Task: estimate the r2SCAN+rVV10 result for ML WSSe (S side down) in contact with TaS₂.
Answer: unrelaxed interfacial cleavage energy 0.323 J/m^2, monolayer–substrate separation 3.218 angstrom, work function Φ of the contact 6.134 eV and vacuum-level shift ΔE_vac upon sheet adsorption -1.015 eV

Task: estimate the r2SCAN+rVV10 result for ML GaSe in contact with Pb(110).
Answer: unrelaxed interfacial cleavage energy 0.303 J/m^2, monolayer–substrate separation 3.21 angstrom, work function Φ of the contact 3.76 eV and vacuum-level shift ΔE_vac upon sheet adsorption 0.165 eV